DFT results

[r²SCAN] Gd7O12 (R-3): total magnetic moment = 46.00 μB per formula unit
[r²SCAN] Pd3MoLi (I4mm): total magnetic moment = 0.00 μB per formula unit
[r²SCAN] ThPtSn (Pnma): total magnetic moment = 0.00 μB per formula unit
[PBEsol] Co7CuNi2 (P3m1) (remark: another spin order may be lower): total magnetic moment = 12.47 μB per formula unit